MoNi2Cu [P4/mmm] by r²SCAN → unit cell volume 47.85 Å³, number of atoms in the cell 4, volume per atom 11.96 Å³
BaSrTi2O6 [Amm2] by rigid-ion Morse (force field) (remark: doubtful) → unit cell volume (20 atoms) 249.0 Å³, volume per atom 12.45 Å³
MnIn4ON4 [Cmc21] by r2SCAN+rVV10 → unit cell volume (Z = 4) 600.0 Å³
Sn2C [Fm-3m] by LDA → unit cell volume (12 atoms) 239.0 Å³
Ni8Cu [I4/mmm] by r²SCAN → unit cell volume 191.2 Å³, number of atoms in the cell 18
HfZr2S2Te3Se [Cm] by r2SCAN+D3(BJ) → unit cell volume (Z = 2) 499.6 Å³
Ti2AuAgAl2 [P-6m2] by r²SCAN → unit cell volume (6 atoms) 97.99 Å³
Zr4Ta4HgAu3 [I4mm] by SOGGA → unit cell volume 450.2 Å³, number of atoms in the cell 24
Na3As [P63/mmc] by LDA → unit cell volume 187.4 Å³, number of atoms in the cell 8
MgO [Fm-3m] by PBEsol+U → unit cell volume 74.86 Å³, number of formula units Z 4
ZrSi2O6 [C2] by SevenNet-0 (machine-learned potential) → unit cell volume 306.9 Å³, number of atoms in the cell 18
LaLu3O6 [Cm] by r²SCAN → unit cell volume 275.8 Å³, number of atoms in the cell 20, volume per atom 13.79 Å³
Al2SeSTe [Cc] by r²SCAN → unit cell volume 546.4 Å³, number of formula units Z 4
SnC [P-3m1] by r2SCAN+rVV10 → unit cell volume 276.8 Å³, number of formula units Z 6
TaGeAs [P4/nmm] by GGA-PBEsol → unit cell volume (6 atoms) 99.85 Å³
MnPb2 [I4/mcm] by r²SCAN → unit cell volume (Z = 4) 297.5 Å³, volume per atom 24.79 Å³
Al3O3N [R-3m] by r²SCAN → unit cell volume (hexagonal axes, Z = 6) 381.4 Å³
Ca2TiTaO6 [P21/m] by r2SCAN+U → unit cell volume (Z = 2) 238.4 Å³
BaLaGaO4 [P212121] by r²SCAN → unit cell volume 430.1 Å³, number of formula units Z 4
chalcopyrite AgGaS2 [I-42d] by r2SCANh → unit cell volume (Z = 4) 344.0 Å³
SrIn12O19 [P63/mmc] by r2SCAN+rVV10 → unit cell volume (64 atoms) 864.6 Å³
CaPd3B [Pm-3m] by PET-OMat-S (machine-learned potential) → unit cell volume (5 atoms) 79.93 Å³
Ba10Ru6O31 [P31m] by r²SCAN → unit cell volume 805.1 Å³, number of atoms in the cell 47
WMnFeZn [F-43m] by r²SCAN (remark: doubtful) → unit cell volume 218.3 Å³, number of formula units Z 4